compound & symmetry & theory & result \\
\hline
LaYGaSi & F$\bar{4}$3m & PBEsol & direction-averaged resistivity scaling figure of merit (ρ$_{0λ}$) 16.19 10⁻¹⁶ Ω m² \\
IrIn$_{2}$ & P4/mmm & PBEsol & direction-averaged resistivity scaling figure of merit (ρ$_{0λ}$) 15.91 10⁻¹⁶ Ω m²; basal-plane ρλ 16.56 10⁻¹⁶ Ω m²; ρ$_{0λ}$ along c 14.74 10⁻¹⁶ Ω m²; Hill-averaged Poisson ratio 0.317; v$_{L}$ (polycrystal) 3.877 km s⁻¹; polycrystalline transverse sound velocity 2.007 km s⁻¹ \\
ZnLaPtAu & R3m & PBEsol & direction-averaged resistivity scaling figure of merit (ρ$_{0λ}$) 14.53 10⁻¹⁶ Ω m²; basal-plane ρλ 12.34 10⁻¹⁶ Ω m²; ρ$_{0λ}$ along c 22.52 10⁻¹⁶ Ω m²; Hill-averaged Poisson ratio 0.346; v$_{L}$ (polycrystal) 3.519 km s⁻¹; polycrystalline transverse sound velocity 1.709 km s⁻¹ \\